{"formula": "GeSe2Sn", "sg": "P3m1, no. 156", "case": "neutral antisite Ge on the Sn sublattice (Ge_Sn) (site 2 of 3), 36-atom cell, from the pure elements", "xc": "HSE06", "remark": "doubtful: it includes the strain energy of another functional's geometry", "E_f [eV]": 0.41}
{"formula": "Bi8Ca4Ni3", "sg": "P-4m2, no. 115", "case": "neutral Bi vacancy (V_Bi) (site 1 of 4), 30-atom cell, from the pure elements", "xc": "optB88-vdW", "remark": "doubtful: it includes the strain energy of another functional's geometry", "E_f [eV]": 0.79}
{"formula": "Mg2S5SeZn4", "sg": "Cm, no. 8", "case": "neutral S vacancy (V_S) (site 5 of 5), 36-atom cell, from the pure elements", "xc": "r2SCAN", "E_f [eV]": 4.11}
{"formula": "Mg2Pd3Sc3", "sg": "P6_3/mcm, no. 193", "case": "neutral Sc vacancy (V_Sc), 32-atom cell, from the pure elements", "xc": "PET-MAD-S 1.6 (machine-learned potential)", "E_f [eV]": 2.62}
{"formula": "BaCaIr2N2", "sg": "P-4m2, no. 115", "case": "neutral N self-interstitial (N_i), 24-atom cell, from the pure elements", "xc": "HSE06", "remark": "doubtful: it includes the strain energy of another functional's geometry", "E_f [eV]": 1.75}
{"formula": "Al5As3GaP3", "sg": "Pm, no. 6", "case": "neutral antisite Ga on the As sublattice (Ga_As) (site 3 of 3), 24-atom cell, from the pure elements", "xc": "PBEsol", "remark": "doubtful", "E_f [eV]": 2.77}
{"formula": "CdZn2S3", "sg": "Cc", "case": "neutral Zn vacancy, Zn-rich", "xc": "r2SCAN+rVV10", "E_f [eV]": 4.48}
{"formula": "6R-CaSi2", "case": "neutral Si vacancy (V_Si) (site 1 of 2), 24-atom cell, Si-rich", "xc": "revTPSS", "remark": "doubtful: it includes the strain energy of another functional's geometry", "E_f [eV]": 0.92}
{"formula": "La2Ni3P4", "sg": "P-4m2", "case": "neutral La vacancy, 36-atom cell, from the pure elements", "xc": "r2SCAN", "E_f [eV]": 5.04}
{"formula": "Al7Ni", "sg": "Fm-3m, no. 225", "case": "neutral Al vacancy (V_Al) (next to 12 Al), 64-atom cell, Al-rich", "xc": "PBEsol", "E_f [eV]": 0.58}
{"formula": "AuBi5Ca8", "sg": "I-4, no. 82", "case": "neutral antisite Bi on the Ca sublattice (Bi_Ca) (site 2 of 2), 28-atom cell, from the pure elements", "xc": "MACE-MPA-0 (machine-learned potential)", "E_f [eV]": 1.72}
{"formula": "CsCuSe2Zn", "sg": "Cmme, no. 67", "case": "neutral Cu self-interstitial (Cu_i), 30-atom cell, from the pure elements", "xc": "PET-OMat-S (machine-learned potential)", "E_f [eV]": 1.07}
{"formula": "In4Pt3", "sg": "R-3m, no. 166", "case": "neutral Pt self-interstitial (Pt_i), 28-atom cell, In-rich", "xc": "HSE06", "remark": "doubtful: it includes the strain energy of another functional's geometry", "E_f [eV]": 0.99}
{"formula": "AgAl2Y", "sg": "C2/m, no. 12", "case": "neutral Y vacancy (V_Y) (16-fold site), 36-atom cell, from the pure elements", "xc": "r2SCAN+rVV10", "E_f [eV]": 2.95}
{"formula": "CaGe2Ni2", "sg": "I4/mmm, no. 139", "case": "neutral Ca vacancy (V_Ca), Ca-rich", "xc": "r2SCAN", "E_f [eV]": 3.53}
{"formula": "Al3BN2P2", "sg": "P3m1", "case": "neutral N vacancy (next to 1 B), 32-atom cell, from the pure elements", "xc": "r2SCAN-L", "remark": "doubtful: it includes the strain energy of another functional's geometry", "E_f [eV]": 4.94}